First-principles data

Formula  Symmetry  Case  Functional  Remark  Result
AlCdCuS$_{3}$  #8  substitutional P on the S site  r2SCAN, against HSE06's band edges  -  ionisation energy of the defect's deepest level with respect to the closer band edge 0.93 eV; E$_{A}$ − E$_{V}$ 1.00 eV; classical barrier for nonradiative carrier capture 0.94 eV; peak position of the acceptor luminescence band 0.82 eV
ordered Hg$_{0.25}$Zn$_{0.75}$Se  #31  substitutional Li on the Zn site  a hydrogen-like model (on r2SCAN+rVV10's band mass)  a hydrogen-like estimate  ionisation energy of the defect's deepest level with respect to the closer band edge 0.06 eV; acceptor transition level of the dopant relative to the valence-band maximum 0.06 eV
trirutile-type MgO$_{6}$Ta$_{2}$  -  O-site vacancy  r2SCAN, against HSE06's band edges  -  ionisation energy of the defect's deepest level with respect to the closer band edge 0.84 eV
CdMg$_{2}$S$_{2}$Se  #36  interstitial H atom  r2SCAN+rVV10, against HSE06's band edges  -  ionisation energy of the defect's deepest level with respect to the closer band edge 1.19 eV; donor ionisation energy (E$_{C}$ − E$_{D}$) 1.19 eV; E$_{A}$ − E$_{V}$ 2.25 eV; H⁺ interstitial formation energy at the valence band edge -0.03 eV
Si$_{19}$Te$_{8}$  #161  substitutional Mn on the Te site  r2SCAN, against HSE06's band edges  -  ionisation energy of the defect's deepest level with respect to the closer band edge 0.53 eV
alumotantite (AlO$_{4}$Ta)  -  interstitial Co atom  r2SCAN, against HSE06's band edges  -  ionisation energy of the defect's deepest level with respect to the closer band edge 2.22 eV